According to r2SCAN, Cu1 S2 Tb1 in P2_1/c has an electronic contribution to the dielectric constant of 8.51, an ionic dielectric constant of 9.52, a refractive index of 2.92, a Δn of 0.123, a below-gap reflectance of 0.240 and an electronic dipole polarizability of 12.7 Å³ per formula unit.

According to r2SCAN, Nb1 O6 Sr2 Zr1 in P4/mmm has a largest local spin moment inside an integration sphere of 0.27 μB.

According to r²SCAN+U, RbCr(SO4)2 in P-3 (at 300 K) has a third-order anharmonic force in classically sampled thermal configurations as a percent of the harmonic force of 13.

According to r²SCAN and r²SCAN+rVV10, Ca4 Ge1 Se5 in I4 has a static ε_r of 25.2.

According to r²SCAN+rVV10, the AuAl2(111)/monolayer SnS junction (remark: the sheet didn't stay whole) has an unrelaxed work of adhesion of 1.213 J/m2, a vertical distance between the monolayer and the surface of 2.417 angstrom and a contact work function of 4.445 eV.

At the r²SCAN+rVV10 level, the Ga1 Sb1 Se3(001) surface in Pnma shows a surface energy per unit area of 0.18 J/m2.

At the r²SCAN+rVV10 level, Cu1 O5 Se1 Ti1 in P-1 (remark: the magnetic order is undecided) shows a largest atomic magnetic moment of 0.67 μB, a magnetization of 0.00 T and an energy by which FM order is favored over the best competing order of -0.5 meV per magnetic atom.

According to r²SCAN+rVV10 shifted to the HSE06 gap, Ho2 Rb3 Se6 Y1 in C2/m has a refractive index n for 589 nm light polarised normal to (001) of 2.30, an index of refraction for b-polarized light (589 nm) of 2.44 and a refractive index n_a at 589 nm of 2.44.

According to r2SCAN, O6 Ru1 Sb1 Sr2 in P2_1/c has a Ru 4d orbital occupancy per atom of 6.3, a DOS-weighted average of E − E_VBM over occupied Ru 4d states of -2.47 eV, a Sb 5s orbital occupancy per atom of 0.7, a DOS-weighted average of E − E_VBM over occupied Sb 5s states of -10.01 eV, a Sb 5p orbital occupancy per atom of 1.1 and a DOS-weighted average of E − E_VBM over occupied Sb 5p states of -6.75 eV.

At the r²SCAN+rVV10 with HSE06 band edges level, MgCl2(0001) on top of Na2PtO2(001) shows a valence-band edge of MgCl2 above that of Na2PtO2 of -5.45 eV and a conduction-band edge of MgCl2 above that of Na2PtO2 of -1.63 eV.

At the r2SCAN level, Pd2 Rh1 Zr3 in Cmmm shows a Zr 4d orbital occupancy per atom of 2.9, a centre of gravity of the occupied Zr 4d states with respect to the Fermi energy of -2.54 eV, a Rh 4d orbital occupancy per atom of 8.3, a centre of gravity of the occupied Rh 4d states with respect to the Fermi energy of -3.31 eV, a Pd 4d orbital occupancy per atom of 9.2 and a centre of gravity of the occupied Pd 4d states with respect to the Fermi energy of -3.78 eV.

At the r2SCAN level, Nb2MoZn6 in P63/mmc (no spin) shows an average volume per atom of 14.3 Å³/atom.

According to r2SCAN, the (111) surface of CaLa2TiO6 in P21/c (ending in O over O and 2 O) has a surface energy per unit area of 0.98 J/m2.

According to r2SCAN, the point defect Cu_In (6-fold site) in In3 Pt2 in P-3m1 (1 in 18) (remark: doubtful) has a substitutional energy of 0.84 eV.

According to r²SCAN+rVV10, Cu1 S1 Te2 Tl1 Zr1 in Cmcm has a mean atoms-in-molecules (AIM) charge on Tl of 0.57 e, a mean atoms-in-molecules (AIM) charge on Cu of 0.29 e, a mean atoms-in-molecules (AIM) charge on Zr of 1.88 e, a mean atoms-in-molecules (AIM) charge on Te of -0.81 e and a mean atoms-in-molecules (AIM) charge on S of -1.11 e.

According to r2SCAN, Ca2 F6 Mg1 in P4_2/mnm has a G-modulus of 31.3 GPa, a Young's modulus (Y) of 83.2 GPa, a Poisson ratio of 0.33, a theoretical density of 2.88 g cm⁻³, a bulk modulus of 80.6 GPa and a universal elastic anisotropy index of 2.4.

At the r2SCAN level, Ir and Y on each other's sites in pyrochlore iridate Y2Ir2O7 (charge: 0) shows a formation energy of a pair of neighbouring anti-site defects of 3.24 eV.

At the r²SCANh level, Au1 Cu1 Ga2 O4 in P-6m2 (at 4 GPa) shows a calculated lowest direct band-gap energy E_dir of 3.109 eV.

At the r²SCAN+rVV10 level, C5H6N10O in P-1 shows an elastic stiffness constant C11 of 37.7 GPa, an elastic stiffness constant C12 of 9.9 GPa, an elastic stiffness constant C13 of 13.4 GPa, an elastic stiffness constant C22 of 34.2 GPa, an elastic stiffness constant C23 of 23.2 GPa and an elastic stiffness constant C33 of 41.5 GPa.

At the r2SCAN level, Li3GaN2 in Ia-3 shows an rms vibrational amplitude of lithium along a single axis at T = 0 K of 0.077 angstrom, an rms vibrational amplitude of gallium along a single axis at T = 0 K of 0.036 angstrom and an rms vibrational amplitude of nitrogen along a single axis at T = 0 K of 0.054 angstrom.

According to r2SCAN, Ru3 Sb2 Zr2 in R3m has a ratio of bulk modulus to shear modulus of 2.02, a speed of sound (longitudinal) of 5.64 km/s, a v_t of 3.08 km/s, a mean sound velocity v_m of 3.44 km/s, a Debye characteristic temperature of 388 K and a minimum phonon thermal conductivity of 0.94 W/m-K.

According to r2SCAN, O4 Sn1 Ti1 in I4_1md has a ferroelectric switching barrier (upper bound) of 230 meV/atom, a polar double-well depth (upper bound) of 193 meV/atom, an upper limit on the intrinsic ferroelectric switching field E_sw of 65.8 MV/cm and an excess energy of the non-polar reference phase over the polar crystal of 193 meV/atom.

At the r²SCAN+rVV10 level, Au2 F8 Zn1 in C2/m shows a Zn 3d orbital occupancy per atom of 9.9, a DOS-weighted average of E − E_VBM over occupied Zn 3d states of -3.84 eV, an Au 5d orbital occupancy per atom of 8.6, a DOS-weighted average of E − E_VBM over occupied Au 5d states of -2.84 eV, a F 2p orbital occupancy per atom of 5.6 and a DOS-weighted average of E − E_VBM over occupied F 2p states of -3.33 eV.

At the r2SCAN level, a ScIr2/ZnTe(110) stack shows a specific interfacial energy of 0.55 J/m2.